Within r2SCAN+rVV10 with HSE06 band edges, bcc Na (100) on top of rock-salt MgO (100) (remark: this method failed a lab check: a barrier's change between two metals on one substrate) is found to have an n-type barrier height of 2.22 eV and a p-type barrier height of 4.47 eV.
fcc Ni (100) on top of tetragonal Ca₄Sb₂O (001) was studied in r2SCAN+rVV10 with HSE06 band edges (remark: this method failed a lab check: a barrier's change between two metals on one substrate), where its n-type barrier height equals 0.180 eV and its p-type barrier height equals 1.18 eV.
ScPd on Si(110) was studied in r2SCAN with HSE06 band edges (remark: this method failed its lab check), where its n-type barrier height equals 0.41 eV and its p-type barrier height equals 0.71 eV.
Within r2SCAN+rVV10 with HSE06 band edges, fluorite-type PtIn₂ (111) on top of tetragonal WO₃ (001) (remark: this method failed a lab check: a barrier's change between two metals on one substrate) is found to have an n-type barrier height of -0.41 eV and a p-type barrier height of 2.08 eV.
Within r2SCAN with HSE06 band edges, a ZrSi₂ contact on GaN (000-1) (remark: this method failed its lab check) is found to have an n-type barrier height of 0.64 eV and a p-type barrier height of 2.51 eV.
Within r2SCAN with HSE06 band edges, a Mg₂La contact on ZnO (10-10) (remark: this method failed its lab check) is found to have an n-type barrier height of -0.34 eV and a p-type barrier height of 2.84 eV.
Within r2SCAN with HSE06 band edges, a ZrTe₃ contact on CdSe (000-1) (remark: this method failed its lab check) is found to have an n-type barrier height of 0.41 eV and a p-type barrier height of 1.01 eV.
Within r2SCAN with HSE06 band edges, a Zr₅Te₄ contact on Si (001) (remark: this method failed its lab check) is found to have an n-type barrier height of 0.23 eV and a p-type barrier height of 0.88 eV.
Within r2SCAN+rVV10 with HSE06 band edges, monolayer HfSe2 on Ag(111) (remark: this method failed a lab check: a barrier's change between two contacts, against spectra) is found to have an n-type barrier height of 0.171 eV and a p-type barrier height of 0.965 eV.
Within r2SCAN with HSE06 band edges, a V₃Si contact on Cd₂SeTe (001) (remark: this method failed a lab check: a barrier's change between two contacts on one III–V crystal; this method failed a lab check: a barrier's change between two nitrides or other such compounds on Si or Ge) is found to have an n-type barrier height of -0.14 eV and a p-type barrier height of 1.24 eV.
Within r2SCAN with HSE06 band edges, Dy on ZnTe(110) (remark: this method failed a lab check: a barrier's change between two contacts on one III–V crystal; this method failed a lab check: a barrier's change between two nitrides or other such compounds on Si or Ge; 4f levels left out) is found to have an n-type barrier height of 0.53 eV and a p-type barrier height of 1.43 eV.
monolayer WSi₂N₄ supported on graphite was studied in r2SCAN+rVV10 with HSE06 band edges (remark: this method failed a lab check: a barrier's change between two contacts, against spectra), where its n-type barrier height equals 1.60 eV and its p-type barrier height equals 1.10 eV.
Within r2SCAN+rVV10 with HSE06 band edges, monolayer MoSSe (S side down) supported on TiSe₂ (remark: this method failed a lab check: a barrier's change between two contacts, against spectra) is found to have an n-type barrier height of 1.02 eV and a p-type barrier height of 0.925 eV.
Within r2SCAN with HSE06 band edges, CoSi on Si(001), with segregated Ga (remark: this method failed its lab check) is found to have an n-type barrier height of 0.68 eV and a p-type barrier height of 0.44 eV.
Within r2SCAN+rVV10 with HSE06 band edges, I4/mcm Hf2Ge(101) on 4H SiC(11-20) (remark: this method failed a lab check: a barrier's change between two metals on one substrate) is found to have an n-type barrier height of 1.47 eV and a p-type barrier height of 1.67 eV.
a La₀.₆Zr₀.₄O₁.₇/GaN stack was studied in r2SCAN with hybrid band edges (remark: a learned potential made the glass; this method failed a lab check: barrier for electrons), where its conduction band offset (CBO, La₀.₆Zr₀.₄O₁.₇ minus GaN) equals 1.711 eV.
a Rh₂Sb contact on AlGaN₂ (000-1) was studied in r2SCAN with HSE06 band edges (remark: this method failed its lab check), where its n-type barrier height equals 2.89 eV and its p-type barrier height equals 1.29 eV.
a Zn₀.₆Sc₀.₄O₁.₂/SiGe₃ stack was studied in r2SCAN with hybrid band edges (remark: a learned potential made the glass; this method failed its lab check), where its conduction band offset (CBO, Zn₀.₆Sc₀.₄O₁.₂ minus SiGe₃) equals 1.097 eV and its valence band offset (VBO, barrier for holes from SiGe₃ into Zn₀.₆Sc₀.₄O₁.₂) equals 2.464 eV.
Within r2SCAN+rVV10 with HSE06 band edges, orthorhombic PtGe (101) on top of trigonal Ge₂Sb₂Te₅ (0001) (remark: this method failed a lab check: a barrier's change between two metals on one substrate) is found to have an n-type barrier height of 0.07 eV and a p-type barrier height of 0.26 eV.
Within r2SCAN+rVV10 with HSE06 band edges, MAX-phase Zr₂InN (0001) on top of orthorhombic CaNb₂O₄ (010) (remark: this method failed a lab check: a barrier's change between two metals on one substrate) is found to have an n-type barrier height of 2.07 eV and a p-type barrier height of 0.03 eV.
Within r2SCAN+rVV10 with HSE06 band edges, orthorhombic Ir₂Si (001) on top of orthorhombic Sr₂Ge (001) (remark: this method failed a lab check: a barrier's change between two metals on one substrate) is found to have an n-type barrier height of 0.51 eV and a p-type barrier height of 0.27 eV.
tetragonal MoO₂ (100) on top of monoclinic ScTaO₄ (11-1), coincidence cell 2 was studied in r2SCAN+rVV10 with HSE06 band edges (remark: this method failed a lab check: a barrier's change between two metals on one substrate), where its n-type barrier height equals 2.88 eV and its p-type barrier height equals 2.91 eV.
B2 PrMg (111) on top of cubic SiC₂N₄ (111) was studied in r2SCAN+rVV10 with HSE06 band edges (remark: this method failed a lab check: a barrier's change between two metals on one substrate; 4f levels left out), where its n-type barrier height equals 1.71 eV and its p-type barrier height equals 3.86 eV.
rutile RuO₂ (110) on top of monoclinic AlNbO₄ (110) was studied in r2SCAN+rVV10 with HSE06 band edges (remark: this method failed a lab check: a barrier's change between two metals on one substrate), where its n-type barrier height equals 2.75 eV and its p-type barrier height equals 2.37 eV.